Simulation summary

Cd5PbSe6 (space group C2/m, #12) by HSE03 => mean atomic volume 24 Å³ per atom